First-principles data

HSE06 with spin–orbit coupling run on triclinic Nb₃S₅ (P1), electron carriers finished: peak thermoelectric power factor per relaxation time at 300 K = 6.9 ×10¹⁰ W/(m K² s), peak thermoelectric power factor per relaxation time at 600 K = 11 ×10¹⁰ W/(m K² s), peak thermoelectric power factor per relaxation time at 900 K = 7.4 ×10¹⁰ W/(m K² s)
HSE06+D3 run on orthorhombic Cs₂CdSn₃Se₈ (P2₁2₁2₁) finished: E_form = -0.77 eV per atom
RPA+ on HSE06's orbitals run on boron nitride, interstitial Ca (Caᵢ) diffusion, hexagonal, q = +2 (remark: this method missed its lab check) finished: migration energy within the (0 0 1) plane = 0.40 eV
r2SCAN run on stannite copper manganese tin selenide (I-42m) (remark: without LO-TO splitting) finished: top zone-centre optical mode = 225 1/cm
r2SCAN run on cubic Ra₂GdPaO₆ (Fm-3m) finished: volume per atom = 17.8 Å3/atom
r2SCAN+D3(BJ)-ATM run on Y3CuO (Cmcm), (100) surface, 7.1 Å film (remark: doubtful: it includes the strain energy of another functional's geometry) finished: surface formation energy = 1.35 J m⁻²
HISS run on tetragonal Ag₅Al (P4/mmm), under 6 GPa finished: calculated energy band gap = 0.00 eV
r2SCAN run on cubic V₆CoIr (Pm-3) finished: E_form = -0.35 eV per atom